orthorhombic MgHg2Se3 (space group No. 44), Va_{Se} defect, 4d position, fractional coordinates 0, 0.16, 0.25, optimal growth conditions for forming this defect by r2SCAN+rVV10 with HSE06 band edges (remark: further charges may be stable) → formation energy with Fermi level in mid gap 0.98 eV
cubic TaNi4Ir (space group No. 216) by r²SCAN → electrons per atom (filled shells, Ta 5d) 4.1, band centre from the Fermi level (filled shells, Ta 5d) -3.20 eV, electrons per atom (filled shells, Ni 3d) 8.8, band centre from the Fermi level (filled shells, Ni 3d) -2.33 eV, electrons per atom (filled shells, Ir 5d) 8.0, band centre from the Fermi level (filled shells, Ir 5d) -3.18 eV
orthorhombic Al3InSi2O10 (space group No. 34), keeping the Al3GaSi2O10 lattice by r2SCAN0 → theoretical band gap 7.30 eV
tetragonal FeNi5Pt2 (space group No. 139) by r²SCAN → theoretical band gap 0.00 eV
trigonal Al2WO6 (space group No. 162), biaxially strained by -3.6% in the (0001) plane, cell otherwise fixed by r²SCAN → static dielectric constant 18.0
orthorhombic La2Au3Zn (space group No. 69) by r²SCAN → absorption of a small sphere in water (400 to 700 nm) 35 μm²/μm³, absorption of a small sphere in water (700 to 1350 nm) 4.0 μm²/μm³
trigonal ZrSnPt3Se10 (space group No. 156) by GFN1-xTB (tight binding) (remark: doubtful: it relaxed to a cell whose proportions differ from the given one's by over 8%) → volume 20.0 Å³ per atom
tetragonal Li4SrLa3V6O18 (space group No. 123), double counting: fixed, bands: pbesol, kelvin: 600 by PBEsol+DMFT at 600 K with a fixed double counting, paramagnetic → paramagnet's gap by DMFT 0.0 eV, mass enhancement by DMFT 2.28, electronic heat capacity coefficient γ by DMFT, per formula unit 86.1 mJ/(mol K²), paramagnet's largest lasting local moment along one axis by DMFT 1.03 μB, largest instantaneous local moment along one axis by DMFT 1.82 μB
glassy As46Se33Ge21 by r2SCAN+rVV10 (remark: a learned potential made the glass) → mean Born charge (As) 0.16 e, mean Born charge (Ge) 2.06 e, mean Born charge (Se) -1.50 e
glassy Si0.61Al0.39O0.87N0.63 by r2SCAN+rVV10 (remark: a learned potential made the glass) → Cahill-Pohl minimum thermal conductivity at 300 K 1.4 W/(m K), Cahill-Pohl minimum thermal conductivity at high temperature 1.9 W/(m K), longitudinal speed of sound 8.33 km/s, transverse speed of sound 4.74 km/s
rhombohedral gadolinium chromium borate (GdCr3(BO3)4) (space group No. 155), (11-23) face by r2SCAN+U → surface energy 1.37 J/m²
trigonal ordered TiS1.25Te0.75 (space group No. 156) by MVS → density of states within about 0.4 eV of the Fermi level 0.474 states/eV per atom